Crystal  Symmetry  Case  Method  Remark  Result
Fe2IrPt  I4/mmm  -  DFT (r2SCAN)  -  mean atomic volume 13.6 A^3/atom
Cu2ZnO4  I41/a  -  hybrid DFT (HSE06)  -  calculated energy band gap 1.93 eV
Sc₄CTe₂S  P2/m  -  hybrid DFT (HSE06)  -  calculated band-gap energy (incl. SOC) 0.00 eV
SrCaAu2Al2  P-3m1  -  DFT (r2SCAN)  -  ⟨q_Bader⟩(Sr) 1.42 e; ⟨q_Bader⟩(Ca) 1.38 e; ⟨q_Bader⟩(Au) -2.37 e; ⟨q_Bader⟩(Al) 0.97 e
Zn₃AuAg₄Ba₂  P4̄m2  -  DFT (r2SCAN)  -  real part of the dielectric function at 633 nm -11; imaginary part of the dielectric function at 633 nm 20
K₃H₂Br₃  C2/m  -  r2SCAN+rVV10  -  shortest H–H bond length 0.75 angstrom; nearest-neighbour bond length d(K–H) 2.83 angstrom; nearest-neighbour bond length d(H–Br) 2.93 angstrom; nearest-neighbour bond length d(K–Br) 3.23 angstrom
Cm₃Re₂O₁₀  C2/m  -  DFT (r2SCAN)  -  nearest-neighbour bond length d(Re–O) 1.87 angstrom; Cm–O nearest-neighbor distance 2.33 angstrom
Sc7NCl12  R-3  -  DFT (r2SCAN)  -  elastic constant C15 -1.3 GPa
Zn₂Ag₂Cl₇  C2/m  -  r2SCAN+rVV10  -  net spin moment 0.00 μ_B/atom
BiAg₅Se₄  Immm  -  DFT (r2SCAN)  -  B0 58 GPa
Tl2CeSmS4  P2/m  -  r2SCAN+rVV10  4f levels left out  convex hull distance ΔE_hull 1 meV/atom; density ρ 6.25 g cm⁻³; total magnetic moment without the Sm 4f contribution 1 μB per formula unit
HgCu₂GeTe₃S  Cm  -  r2SCAN+rVV10  -  electric field gradient Vzz at Cu -2.13 ×10²¹ V/m²; η of the EFG at Cu 0.31; magnitude of the Cu quadrupole coupling constant 11.3 MHz; highest Cu NQR frequency 5.75 MHz; electric field gradient Vzz at Ge 1.27 ×10²¹ V/m²
Al₃NiMg₃Si₂  P6̄2m  -  DFT (r2SCAN)  -  electric field gradient Vzz at Si -0.47 ×10²¹ V/m²; η of the EFG at Si 0.00
AsP3  Pm  -  r2SCAN+rVV10  -  ⟨q_Bader⟩(As) 0.21 e; ⟨q_Bader⟩(P) -0.07 e
GaZnSrGe₂  I4̄m2  -  DFT (r2SCAN)  -  mean atomic volume 21.2 A^3/atom
TlV2TeO8  C2/m  -  DFT (r2SCAN)  -  DOS(EF) (with SOC) 0.19 per eV per atom
monoclinic AlNbO4  C2/m  F on O's site, site 4i at 0.14 0 0.03  r2SCAN with HSE06 band edges  -  donor level (1+/0) above Ev 4.01 eV; donor level (1+/0) below Ec 1.11 eV
In₂Pt₉Ti  P4/mmm  -  DFT (r2SCAN)  -  electric field gradient Vzz at Ti -0.26 ×10²¹ V/m²; η of the EFG at Ti 0.00; magnitude of the Ti quadrupole coupling constant 1.53 MHz; highest Ti NQR frequency 0.328 MHz; electric field gradient Vzz at In 1.38 ×10²¹ V/m²; η of the EFG at In 0.00
TaNb14Rh  P4/mmm  -  DFT (r2SCAN)  -  plasma energy 6.53 eV; √⟨v_F²⟩ 5.32 ×10⁵ m/s; ρ·λ 6.63 ×10⁻¹⁶ Ω m²; ħω_p,min 6.53 eV; Drude plasma energy (maximum over directions) 6.55 eV; resistivity × MFP along the best axis 6.58 ×10⁻¹⁶ Ω m²
Al₃Sr₂  Fdd2  -  DFT (r2SCAN)  -  reflectivity (450 nm) 53 %; reflectivity (550 nm) 60 %; reflectivity (633 nm) 62 %; reflectivity (650 nm) 62 %
Ba2AuBi  Fm-3m  on the lattice of Ba2AuSb  DFT (PBEsol)  -  calculated direct gap Eg,dir 0.696 eV
Al₂ZnS₄  Pm  -  r2SCAN shifted to the HSE06 gap  -  photon energy at which the direct absorption coefficient reaches 1 μm⁻¹ 4.17 eV; calculated onset–gap separation (E_onset − E_gap) 1.14 eV; photon energy at which the direct absorption coefficient reaches 10 μm⁻¹ 4.96 eV; absorption coefficient at 589 nm from direct transitions 0.00 per μm; photovoltaic efficiency limit of a 0.5 μm film from direct optical transitions 0.4 %
Pd3Sn  Pmmn  -  DFT (r2SCAN)  -  ρλ product along the least favorable axis 15.1 ×10⁻¹⁶ Ω m²
CaB2C2  I4/mcm  holes  r2SCAN + SOC  The undoped crystal's own electrons and holes change the coefficient by 10 μV/K or more up to 10¹⁸ per cm³ at 600 K and up to 10¹⁹ at 900 K, and the second set's often at heavier doping and lower temperature too. Those values hang on the gap, and on giving electrons and holes the same relaxation time. r2SCAN usually makes a gap too narrow. HSE06 gives these bands a gap of 0.98 eV  S at carrier concentration 1e+18 cm⁻³ and T = 600 K 623 μV K⁻¹; S at carrier concentration 1e+19 cm⁻³ and T = 600 K 478 μV K⁻¹; S at carrier concentration 1e+20 cm⁻³ and T = 600 K 286 μV K⁻¹; S at carrier concentration 1e+21 cm⁻³ and T = 600 K 133 μV K⁻¹